Q: What does r2SCAN + SOC give for tetragonal NaAgGa2S4 (I-4)?
A: The valence-band spin splitting is 22 meV and the SOC-induced conduction-band spin splitting is 0.00 meV.